DFT results

* orthorhombic PbHgSe2 (space group Pnma, #62): PET-OMAD-S (machine-learned potential) elastic Debye temperature 140.1 K
* hexagonal BaCdCu (space group P-6m2, #187): HSE06 elastic Debye temperature 109.5 K